Computed values

orthorhombic Au2GaMg8 (Immm, orthorhombic) | DFT-r2SCAN | total DOS at the Fermi energy calculated with SOC 0.28 per eV per atom
La3Pt4Zn2 (C2/m) | DFT-r2SCAN | total DOS at the Fermi energy calculated with SOC 0.57 per eV per atom | cohesive energy Ec including the spin-orbit interaction 4.92 eV/atom
monoclinic AsBa2GaSn (P21/m, monoclinic) | r2SCAN+rVV10 | total DOS at the Fermi energy calculated with SOC 0.03 per eV per atom
tetragonal Ga2TeY5 (I4/mcm, tetragonal) | DFT-r2SCAN | total DOS at the Fermi energy calculated with SOC 0.69 per eV per atom
SmCuSb2 (P4/nmm) | DFT-r2SCAN | total DOS at the Fermi energy calculated with SOC 0.30 per eV per atom
Y4InTe2 (Cmcm) | r2SCAN+rVV10 | total DOS at the Fermi energy calculated with SOC 0.61 per eV per atom
cubic CrFe4Pt (F-43m, cubic) | DFT-r2SCAN | total DOS at the Fermi energy calculated with SOC 0.51 per eV per atom | cohesive energy Ec including the spin-orbit interaction 4.58 eV/atom
orthorhombic B6Ho2Re (Pbam, orthorhombic) | DFT-r2SCAN | total DOS at the Fermi energy calculated with SOC 0.18 per eV per atom
NiICl4 (C2/c) | r2SCAN+U+rVV10 | total DOS at the Fermi energy calculated with SOC 0.25 per eV per atom
rhombohedral CrMo2Se2Te4 (R3m, rhombohedral) | r2SCAN+rVV10 | total DOS at the Fermi energy calculated with SOC 0.24 per eV per atom
monoclinic La8NiSn2 (C2/m, monoclinic) | DFT-r2SCAN | total DOS at the Fermi energy calculated with SOC 0.84 per eV per atom
Ba4CaPa3O12 (Im-3m) | DFT-r2SCAN | total DOS at the Fermi energy calculated with SOC 0.66 per eV per atom
Pd12Ga3Sn (P4/mmm) | DFT-r2SCAN | total DOS at the Fermi energy calculated with SOC 0.71 per eV per atom
trigonal GeSb4Te4 (P-3m1, trigonal) | r2SCAN+rVV10 | total DOS at the Fermi energy calculated with SOC 0.017 per eV per atom
Sr2Ni4Ga3Sn (P-4m2) | DFT-r2SCAN | total DOS at the Fermi energy calculated with SOC 0.56 per eV per atom
orthorhombic Mg4Pt (Pbam, orthorhombic) | DFT-r2SCAN | total DOS at the Fermi energy calculated with SOC 0.38 per eV per atom | cohesive energy Ec including the spin-orbit interaction 2.79 eV/atom
trigonal Au2Ga3 (P-3m1, trigonal) | DFT-r2SCAN | total DOS at the Fermi energy calculated with SOC 0.33 per eV per atom
monoclinic Au2GaSr2 (C2/m, monoclinic) | DFT-r2SCAN | total DOS at the Fermi energy calculated with SOC 0.63 per eV per atom
BaMg6Au3 (P21/m) | DFT-r2SCAN | total DOS at the Fermi energy calculated with SOC 0.42 per eV per atom
Au8Al2Sn (C2/m) | DFT-r2SCAN | total DOS at the Fermi energy calculated with SOC 0.25 per eV per atom
cubic CoCuHfZr (F-43m, cubic) | DFT-r2SCAN | total DOS at the Fermi energy calculated with SOC 0.62 per eV per atom | cohesive energy Ec including the spin-orbit interaction 5.25 eV/atom
rhombohedral Bi3Rh2 (R-3c, rhombohedral) | DFT-r2SCAN | total DOS at the Fermi energy calculated with SOC 0.61 per eV per atom
orthorhombic Bi2Pt3Sb (Cmcm, orthorhombic) | DFT-r2SCAN | total DOS at the Fermi energy calculated with SOC 0.47 per eV per atom
rhombohedral C2ScTa (R-3m, rhombohedral) | DFT-r2SCAN | total DOS at the Fermi energy calculated with SOC 0.13 per eV per atom | cohesive energy Ec including the spin-orbit interaction 7.51 eV/atom